Calculated properties

Task: estimate the hybrid DFT (HSE06) result for Mn3BiI3 in Pm (on the lattice of Zn3BiI3).
Answer: net magnetization 2.14 μB/atom

Q: What does r2SCAN+U give for the cesium molybdenum fluoride Cs3MoF8 in Cmc21?
A: The net magnetization is 0.08 μB/atom.

Q: What does r2SCAN+D4 give for TiTa2Se7 in C2/m?
A: The net magnetization is 0.00 μB/atom.

Q: What does DFT (r2SCAN) give for the indium ruthenium oxide InRuO3 in P6322?
A: The net magnetization is 0.06 μB/atom.

Task: estimate the r2SCAN+U+rVV10 result for Rb2MoBr6 in Fm-3m.
Answer: net magnetization 0.22 μB/atom

Q: What does vdW-DF3-opt2 give for Ta2NbMoTe8 in Imm2?
A: The net magnetization is 0.00 μB/atom.

Q: What does DFT (r2SCAN) give for the strontium lanthanum copper oxide SrLaCuO4 in I4mm?
A: The net magnetization is 0.00 μB/atom.

Q: What does r2SCAN+rVV10 give for the nickel zinc arsenide Ni2ZnAs2 in P63mc?
A: The net magnetization is 0.00 μB/atom.

Q: What does DFT (r2SCAN) give for Sn2Ge3PI in Fdd2?
A: The net magnetization is 0.00 μB/atom.

Q: What does DFT (r2SCAN) give for Zr2VPd9 intermetallic in P4/mmm?
A: The net magnetization is 0.00 μB/atom.

Task: estimate the r2SCAN+rVV10 result for ScPtIn intermetallic in P-62m.
Answer: net magnetization 0.00 μB/atom

Task: estimate the r2SCAN+U result for NpVF6 in Fm-3m.
Answer: net magnetization 0.75 μB/atom

Q: What does DFT-PBEsol give for Co3GeTe4 in I-42m?
A: The net magnetization is 0.07 μB/atom.

Task: estimate the DFT-PBEsol result for the (001) face of titanium tantalum oxide TiTaO4 in P2/c (7.5 Å film).
Answer: net magnetization 0.17 μB/atom

Q: What does r2SCAN+rVV10 give for Cs2InBTe5 in P1?
A: The net magnetization is 0.00 μB/atom.

Q: What does DFT (r2SCAN) give for the vanadium palladium nitride V2PdN in Pmmn?
A: The net magnetization is 0.00 μB/atom.